Computed values

We ran PBE on MnCoPt3Ni3 (space group P-4m2) and found that its unit cell volume (8 atoms) is 105.5 Å³ and its volume per atom is 13.18 Å³.

We ran r²SCAN on Mg3Sn (space group P63/mmc) and found that its unit cell volume (Z = 2) is 177.3 Å³.

We ran r2SCAN+rVV10 on Ga1 Na1 Te2 (space group I4/mcm, no. 140) and found that its unit cell volume is 453.1 Å³ and its number of formula units Z is 4.

When Hf1 Si2 Zr1 (space group Pmmn, no. 59) is calculated with PBEsol, the volume of the unit cell is 139.5 Å³ and the number of formula units Z is 2.